Formula & Space group & System & Theory & Remark & Result \\
\hline
CsKCd2F6 & P4/mmm, no. 123 & - & r2SCAN & - & mean electron mass 0.45 electron masses \\
Fe2Rh2Pt5 & Fmmm & - & r2SCAN & - & shear modulus 97.5 GPa; Young's modulus 258 GPa; Poisson ratio 0.32; density 16.5 g/cm³; hydrostatic bulk modulus 243 GPa; universal anisotropy index 0.52 \\
TaCoRuZn & F-43m, no. 216 & - & r2SCAN & - & bulk over shear modulus 2.11; longitudinal sound speed 5.36 km/s; transverse sound speed 2.89 km/s; mean sound speed 3.22 km/s; Debye temperature 403 K; minimum lattice thermal conductivity 1.1 W/(m K) \\
Bi2MgPdO6 & P21/c & - & r2SCAN & - & elastic constant (C46) 0.1 GPa \\
LiInMo2O8 & C2/c, no. 15 & - & r2SCAN shifted to the HSE06 gap & - & refractive index at long wavelengths 2.23; electronic permittivity 4.97; refractive index at 589 nm 2.31; birefringence at long wavelengths 0.079; birefringence at 589 nm 0.086; Abbe number 21 \\
Mg2In & P-1, no. 2 & - & r2SCAN & - & permittivity at 633 nm (ε1) -36; permittivity at 633 nm (ε2) 20 \\
SrMgAl4 & P6/mmm, no. 191 & - & SCAN & - & volume 22.2 Å³ per atom \\
Y4ZrRh3 & I4/mcm & - & r2SCAN & - & field gradient Vzz (Y) -4.01 ×10²¹ V/m²; field gradient's asymmetry (Y) 0.94; field gradient Vzz (Zr) 4.14 ×10²¹ V/m²; field gradient's asymmetry (Zr) 0.00; quadrupole coupling size (Zr) 17.6 MHz; highest NQR line (Zr) 5.29 MHz \\
YSc2CuAl3Ge2 & Amm2, no. 38 & - & r2SCAN & - & shear modulus 62.9 GPa; Young's modulus 155 GPa; Poisson ratio 0.23; density 4.81 g/cm³; hydrostatic bulk modulus 96.4 GPa; universal anisotropy index 0.33 \\
Ba3Se & R-3m, no. 166 & - & r2SCAN+rVV10 & - & density 3.85 g/cm³ \\
RbPbNbS4 & P21/m & - & r2SCAN+rVV10 shifted to the HSE06 gap & - & refractive index at long wavelengths 2.42; electronic permittivity 5.84; refractive index at 589 nm 2.61; birefringence at long wavelengths 0.183; birefringence at 589 nm 0.259; Abbe number 9.0 \\
MnFe2Co3 & P4/mmm, no. 123 & -1.2% equibiaxial strain in (110) & PBEsol & - & lowest optical phonon at the zone centre (negative if imaginary) 153.1 cm⁻¹ \\
MnNi3S4 & P-43m, no. 215 & - & BEEF-vdW & - & density of states within about 0.2 eV of the Fermi level 0.560 states/eV per atom \\
FeCoIn & I4mm, no. 107 & - & HISS & - & net moment 1.61 μB per atom \\
Au2SbF8 & C2/m, no. 12 & sheet, 1-layer & LDA & doubtful: it includes the strain energy of another functional's geometry & energy of formation -1.44 eV per atom \\
ZrCu5 & P6/mmm, no. 191 & - & r2SCAN & - & states at the Fermi level per eV per atom of its element (Zr 4d) 2.60; states at the Fermi level per eV per atom of its element (Cu 3d) 0.25 \\